| Compound | Symmetry | Functional | Result |
|---|---|---|---|
| Ta2ZrHfSi2 | I4mm, tetragonal | PET-OMat-S (machine-learned potential) | volume of the conventional unit cell 217.1 Å³; number of formula units Z 2; volume per atom 18.09 Å³ |
| Al2Li13Si3 | P-3m1, trigonal | PBE | volume of the conventional unit cell (18 atoms) 273.6 Å³; volume per atom 15.20 Å³ |
| Pd2NbZr7 | Amm2, orthorhombic | r2SCAN | volume of the conventional unit cell 412.4 Å³; number of atoms in the cell 20 |
| Mo3W4 | I4/mmm, tetragonal | r2SCAN | volume of the conventional unit cell (Z = 2) 220.9 Å³; volume per atom 15.78 Å³ |